Simulation summary

r2SCAN+rVV10 run on BaAgZnSb2 in I-4m2 finished: reflectance at 450 nm = 46 %, reflectance at 550 nm = 43 %, reflectance at 633 nm = 41 %, reflectance at 650 nm = 40 %